Task: estimate the r²SCAN, initial state alone result for antiperovskite SrPt3P (element: Pt).
Answer: mean initial-state estimate of the Pt 4f7/2 binding energy 70.98 eV and range of the initial-state estimates of Pt 4f7/2 over the sites 0.45 eV